DFT-r2SCAN run on Mg6Ni (1 0 0) (#2), non-spin-polarized finished: WF = 3.58 eV
DFT-PBEsol run on Ba6Mg2In (0 0 1) (#69), film 9.1 angstroms in thickness finished: WF = 2.62 eV
DFT-HSE06 run on HfZrW2C4 (0 1 0) (#12), film 4.7 angstroms in thickness finished: WF = 3.98 eV
DFT-r2SCAN run on HfGa2Al (1 1 0) (#119) finished: WF = 4.19 eV